Calculated properties

Calculations on Ga3PAsSb (space group Imm2) with r²SCAN yield an electron effective mass of 0.06 electron masses.